Crystal, Symmetry, Theory, Volume [Å³/atom]
VNbGe4, C2/m, r²SCAN, 15.4
ordered AlP0.75As0.25, P-4m2, revTPSS, 21.2
MgMoPd6, P4/mmm, r²SCAN, 15.0
Zr-Mo compound Zr3Mo13, Amm2, PBEsol, 16.2
CuHfO3 (copper hafnium oxide), R3c, r²SCAN+rVV10, 11.2
MgMnF5 (magnesium manganese fluoride), P-1, r²SCAN+U, 12.4
AlAgClBr3, P1, HSE06, 35.1
Ca3HfTiO7 (calcium hafnium titanium oxide), I4mm, MACE-MPA-0 (machine-learned potential), 13.3